DFT results

At the HSE03 level, Sn2CuIn in P4/mmm, #123 (at the lattice parameters of Ag2CuIn) shows a DOS within ~0.2 eV of EF of 0.359 states/eV per atom.